Task: estimate the r²SCAN+rVV10 result for C₇H₅NO₅Sr (space group #2).
Answer: stiffness matrix element C24 -2.5 GPa, stiffness matrix element C25 0.7 GPa, stiffness matrix element C26 -9.8 GPa, stiffness matrix element C34 -9.4 GPa, stiffness matrix element C35 26.8 GPa and stiffness matrix element C36 -0.8 GPa

Task: estimate the r2SCAN result for Ca2Rh2In3 (space group C2/m).
Answer: stiffness matrix element C46 0.9 GPa

Task: estimate the r2SCAN result for La₂Pd₃Si (space group #25).
Answer: stiffness matrix element C44 12.7 GPa, stiffness matrix element C55 24.9 GPa and stiffness matrix element C66 24.2 GPa

Q: What does r2SCAN give for Mg₂Ni₂Ge₃ (space group #12)?
A: The stiffness matrix element C44 is 56.7 GPa, the stiffness matrix element C55 is 39.1 GPa, the stiffness matrix element C66 is 27.7 GPa, the stiffness matrix element C15 is 6.3 GPa, the stiffness matrix element C25 is 12.0 GPa and the stiffness matrix element C35 is 14.2 GPa.

Q: What does r2SCAN give for LaCo4P12 (space group Im-3)?
A: The stiffness matrix element C11 is 289 GPa, the stiffness matrix element C12 is 85.8 GPa and the stiffness matrix element C44 is 112 GPa.

Task: estimate the r²SCAN+U+rVV10 result for CrSn2F6 (space group P-1).
Answer: stiffness matrix element C11 39.1 GPa, stiffness matrix element C12 16.0 GPa, stiffness matrix element C13 17.6 GPa, stiffness matrix element C22 51.9 GPa, stiffness matrix element C23 11.7 GPa and stiffness matrix element C33 36.9 GPa

Q: What does r²SCAN+rVV10 give for UH₄C₈O₆ (space group #2)?
A: The stiffness matrix element C45 is 23.5 GPa, the stiffness matrix element C46 is -16.0 GPa and the stiffness matrix element C56 is -10.8 GPa.

Q: What does r2SCAN give for CaPt₄Ge₂ (space group #136)?
A: The stiffness matrix element C11 is 205 GPa, the stiffness matrix element C12 is 145 GPa, the stiffness matrix element C13 is 143 GPa, the stiffness matrix element C33 is 237 GPa, the stiffness matrix element C44 is 47.6 GPa and the stiffness matrix element C66 is 64.8 GPa.